{"formula": "ScCoNaCl6", "sg": "P-31c", "xc": "r2SCAN+U", "magnetisation [T]": 0.16}
{"formula": "B3 aluminum arsenide", "xc": "DFT-HSE06", "assured density-of-states mass of the holes in HSE06 [mₑ]": 0.91}